Simulation summary

When LaNiRh (Imma) is calculated with DFT-r2SCAN, the E_f is -0.54 eV atom⁻¹. We ran r2SCAN with HSE06 band edges on N on S's site in SrB2S4 (P21/c) (site 4e at 0.47 0.2 0.06, in the growth that favours it most) and found that its defect formation energy at the valence band maximum (q = +1) is 2.44 eV, its defect formation energy at the valence band maximum (q = 0) is 2.58 eV and its defect formation energy at the valence band maximum (q = -1) is 3.36 eV. When the (11-20) surface of RbMgCrF6 (P312) (10.5 Å film) is calculated with DFT-HSE06, the surface electron affinity χ is 3.63 eV. When Cd2Mg2CsAs3 (P4mm, #99) is calculated with DFT-HSE06, the theoretical minimum direct band gap is 1.669 eV, the VRH shear modulus G is 16.86 GPa, the Hill-averaged Young's modulus is 42.13 GPa, the structural energy difference relative to the P-4m2 form is 6.41 meV per atom, the ν_VRH is 0.250 and the speed of sound (longitudinal, polycrystalline) is 3.268 km s⁻¹. When CdCoDy4 (F-43m, #216) is calculated with DFT-r2SCAN, the intraband plasma frequency is 1.81 eV, the Fermi velocity v_F (rms) is 2.11 ×10⁵ m/s and the bulk resistivity × electron mean free path is 33.7 ×10⁻¹⁶ Ω m². When Ca4O4BrCl3 (Cm, #8) is calculated with MACE-MPA-0+D3(BJ) (machine-learned potential), the mean atomic volume is 20.1 Å³ per atom. We ran DFT-r2SCAN on a neutral Pb vacancy in SnPbMgS3 (P3m1, #156) (24-atom cell, μ_i = μ_i(pure element)) and found that its ΔE_f is 0.85 eV. When Sc2CaS4 (Pnma, #62) (300 K) is calculated with DFT-r2SCAN, the cubic anharmonic force as a percentage of the harmonic force at classical thermal displacements is 17, the percentage contribution of four-phonon processes to the scattering of heat-carrying phonons is 13 and the percentage of lattice thermal conductivity from wave-like tunnelling is 12.